DFT results

Crystal & Symmetry & Functional & Result \\
\hline
ThAs2 & Pnma & r2SCAN & nearest neighbours (As–As) 2.61 Å; nearest neighbours (Th–As) 3.02 Å \\
tetragonal Mg$_{4}$NiZn & I4/mcm, #140 & r2SCAN & nearest neighbours (Mg–Ni) 2.66 Å; nearest neighbours (Ni–Zn) 2.72 Å \\
Sr2Nb2O7 & Cmcm & r2SCAN & nearest neighbours (Nb–O) 1.85 Å; nearest neighbours (Sr–O) 2.49 Å \\
tetragonal Au1 Co2 Fe1 N1 & P4/mmm & r2SCAN & nearest neighbours (Co–N) 1.91 Å; nearest neighbours (Fe–N) 1.96 Å; nearest neighbours (Fe–Au) 2.69 Å \\
monoclinic TiTaC & C2/m, #12 & r2SCAN & nearest neighbours (Ti–C) 2.12 Å; nearest neighbours (Ta–C) 2.16 Å \\
TlMnCrSe3 & P21/m & r2SCAN & nearest neighbours (Mn–Se) 2.44 Å; nearest neighbours (Cr–Se) 2.50 Å; nearest neighbours (Tl–Se) 3.23 Å \\
rhombohedral octalithium stannate (Li$_{8}$SnO$_{6}$) & R$\bar{3}$, #148 & r2SCAN & nearest neighbours (Li–O) 1.87 Å; nearest neighbours (Sn–O) 2.09 Å \\
tetragonal Mo$_{2}$CrMn$_{5}$B$_{2}$ & P4/mbm, #127 & r2SCAN & nearest neighbours (Mn–B) 2.11 Å; nearest neighbours (Cr–Mn) 2.47 Å; nearest neighbours (Mo–B) 2.52 Å \\
orthorhombic RbAgMgS$_{2}$ & Cmme, #67 & r2SCAN+rVV10 & nearest neighbours (Ag–S) 2.36 Å; nearest neighbours (Mg–S) 2.46 Å; nearest neighbours (Rb–S) 3.42 Å \\
orthorhombic AgAuZn$_{3}$ & Pnma, #62 & r2SCAN & nearest neighbours (Au–Zn) 2.56 Å; nearest neighbours (Zn–Zn) 2.60 Å; nearest neighbours (Ag–Zn) 2.79 Å \\
La2MgSiO6 & R-3 & r2SCAN & nearest neighbours (Si–O) 1.80 Å; nearest neighbours (Mg–O) 2.03 Å; nearest neighbours (La–O) 2.51 Å \\
monoclinic Ba$_{6}$RhPd$_{3}$ & P2$_{1}$/c, #14 & r2SCAN & nearest neighbours (Ba–Rh) 2.99 Å; nearest neighbours (Ba–Pd) 3.11 Å \\
tetragonal NbRhIrIn & I$\bar{4}$m2, #119 & r2SCAN & nearest neighbours (Nb–Ir) 2.80 Å; nearest neighbours (Nb–Rh) 2.80 Å; nearest neighbours (Rh–In) 2.80 Å \\
trigonal KLiRhF$_{6}$ & P312, #149 & r2SCAN & nearest neighbours (Rh–F) 1.92 Å; nearest neighbours (Li–F) 2.05 Å; nearest neighbours (K–F) 2.63 Å \\
orthorhombic Mg$_{3}$Pd$_{2}$Sn & Cmmm, #65 & r2SCAN & nearest neighbours (Mg–Pd) 2.79 Å; nearest neighbours (Pd–Sn) 2.84 Å; nearest neighbours (Mg–Sn) 2.86 Å \\
rhombohedral Zr$_{2}$AsSe$_{2}$ & R$\bar{3}$m, #166 & r2SCAN+rVV10 & nearest neighbours (Zr–Se) 2.69 Å; nearest neighbours (Zr–As) 2.72 Å \\
NaTl3Fe2Cl8 & C2 & r2SCAN+U+rVV10 & nearest neighbours (Fe–Cl) 2.27 Å; nearest neighbours (Na–Cl) 2.68 Å; nearest neighbours (Tl–Cl) 3.09 Å \\
WCr2Rh9 & R3m & r2SCAN & nearest neighbours (Cr–Rh) 2.64 Å; nearest neighbours (W–Rh) 2.65 Å; nearest neighbours (Rh–Rh) 2.66 Å \\
monoclinic Rb$_{2}$LaUTe$_{4}$ & P2/m, #10 & r2SCAN+rVV10 & nearest neighbours (U–Te) 3.20 Å; nearest neighbours (La–Te) 3.24 Å; nearest neighbours (Rb–Te) 3.63 Å \\
cubic LaYRhPd & F$\bar{4}$3m, #216 & r2SCAN & nearest neighbours (La–Pd) 3.07 Å; nearest neighbours (La–Rh) 3.07 Å; nearest neighbours (Y–Rh) 3.07 Å \\
monoclinic Y$_{8}$RuCu$_{2}$ & C2/m, #12 & r2SCAN & nearest neighbours (Y–Cu) 2.73 Å; nearest neighbours (Y–Ru) 2.87 Å \\
tetragonal Co$_{3}$Ni$_{12}$Al & P4/mmm, #123 & r2SCAN & nearest neighbours (Ni–Ni) 2.46 Å; nearest neighbours (Co–Ni) 2.47 Å; nearest neighbours (Ni–Al) 2.47 Å \\
trigonal NaCuCdF$_{6}$ & P$\bar{3}$1c, #163 & r2SCAN & nearest neighbours (Cu–F) 1.89 Å; nearest neighbours (Cd–F) 2.23 Å; nearest neighbours (Na–F) 2.33 Å \\
CsYW2O8 & P-3m1 & r2SCAN & nearest neighbours (W–O) 1.74 Å; nearest neighbours (Y–O) 2.24 Å; nearest neighbours (Cs–O) 3.26 Å \\
LiYS2 & R-3m & r2SCAN & nearest neighbours (Y–S) 2.73 Å; nearest neighbours (Li–S) 2.74 Å \\
orthorhombic YGeSi & Cmcm, #63 & r2SCAN & nearest neighbours (Si–Si) 2.36 Å; nearest neighbours (Ge–Ge) 2.75 Å; nearest neighbours (Y–Si) 2.94 Å \\
Th6Mn23-type Lu$_{6}$Fe$_{23}$ & - & r2SCAN & nearest neighbours (Fe–Fe) 2.44 Å; nearest neighbours (Lu–Fe) 2.88 Å \\
monoclinic C$_{8}$H$_{2}$Cl$_{2}$O$_{4}$Zn & P2$_{1}$/c, #14 & r2SCAN+rVV10 & nearest neighbours (H–C) 1.08 Å; nearest neighbours (C–O) 1.25 Å; nearest neighbours (C–C) 1.38 Å; nearest neighbours (C–Cl) 1.72 Å; nearest neighbours (Zn–O) 1.92 Å \\
Y3Rh2AuZn3 & P-62m & r2SCAN & nearest neighbours (Au–Zn) 2.70 Å; nearest neighbours (Rh–Zn) 2.71 Å; nearest neighbours (Y–Rh) 2.91 Å \\
monoclinic Ba$_{3}$Cu$_{2}$RuO$_{9}$ & C2/m, #12 & r2SCAN+U & nearest neighbours (Ru–O) 1.87 Å; nearest neighbours (Cu–O) 1.92 Å; nearest neighbours (Ba–O) 2.73 Å \\
NiFeCrO4 & P4122 & r2SCAN+U & nearest neighbours (Fe–O) 1.89 Å; nearest neighbours (Cr–O) 1.97 Å; nearest neighbours (Ni–O) 2.04 Å \\
Heusler InCu2Tm & - & r2SCAN & nearest neighbours (Cu–In) 2.82 Å; nearest neighbours (Tm–Cu) 2.82 Å \\